{"formula": "Cr5Sn", "sg": "Cmmm, orthorhombic", "xc": "DFT (r2SCAN)", "volume of the conventional unit cell (Z = 2) [Å³]": 152.3}
{"formula": "MgC2", "sg": "I4/mmm, tetragonal", "xc": "DFT (PBEsol)", "volume of the conventional unit cell [Å³]": 71.93, "number of atoms in the cell": 6}
{"formula": "LaAu2", "sg": "P6/mmm, hexagonal", "xc": "AM05", "unit cell volume (Z = 1) [Å³]": 69.33}
{"formula": "MgInN", "sg": "P4/nmm", "xc": "r2SCAN+rVV10", "volume of the conventional unit cell [Å³]": 107.2, "number of formula units Z": 2, "volume per atom [Å³]": 17.87}
{"formula": "Cs2LiIrBr6", "sg": "P-3m1, trigonal", "xc": "DFT (PBEsol)", "volume of the unit cell [Å³]": 306.6, "number of atoms in the cell": 10, "volume per atom [Å³]": 30.66}
{"formula": "Mg3ZnO4", "sg": "Cm, monoclinic", "xc": "DFT (PBEsol)", "volume of the unit cell [Å³]": 189.6, "number of formula units Z": 2}
{"formula": "C7H9NO3", "sg": "P21/c", "xc": "r2SCAN+rVV10", "volume of the conventional unit cell (Z = 4) [Å³]": 721.6, "volume per atom [Å³]": 9.020}
{"formula": "Pb5SnS4Se2", "sg": "P-3m1, trigonal", "xc": "SOGGA", "cell volume V (12 atoms) [Å³]": 309.3, "volume per atom [Å³]": 25.78}
{"formula": "MnCo2Al", "sg": "Fm-3m, cubic", "xc": "MACE-MPA-0 (machine-learned potential)", "cell volume [Å³]": 187.3, "number of atoms in the cell": 16}
{"formula": "Ba2NiSeO6", "sg": "Fm-3m", "xc": "DFT (PBEsol)", "remark": "not the ground state", "volume of the unit cell (Z = 4) [Å³]": 492.6}
{"formula": "Mg5Y", "sg": "Cmmm, orthorhombic", "xc": "DFT (PBEsol)", "cell volume V (12 atoms) [Å³]": 288.3}
{"formula": "Ta4N", "sg": "Pm-3m, cubic", "xc": "SevenNet-0 (machine-learned potential)", "unit cell volume (Z = 1) [Å³]": 80.37}
{"formula": "Y2C", "sg": "R-3m, rhombohedral", "xc": "PET-OMat-S (machine-learned potential)", "unit cell volume (hexagonal axes) [Å³]": 206.1, "number of formula units Z": 3}
{"formula": "eta-AuSn4", "sg": "Ccce", "xc": "DFT (r2SCAN)", "volume of the conventional unit cell (20 atoms) [Å³]": 509.8}
{"formula": "In4SiGe3P4", "sg": "Cm", "xc": "PET-MAD-S 1.6 (machine-learned potential)", "cell volume V [Å³]": 590.8, "number of formula units Z": 2}
{"formula": "NaAl11O17", "sg": "P63/mmc", "xc": "MS2", "unit cell volume (Z = 2) [Å³]": 610.7}